Simulation summary

Ga3Sn5 [P4/mmm] by r2SCAN => ε′(633 nm) -41, Im(ε) at 633 nm 15
Nb<sub>5</sub>Ni<sub>4</sub>P<sub>4</sub> [I4/m, no. 87] by r2SCAN => ε′(633 nm) 4.1, Im(ε) at 633 nm 23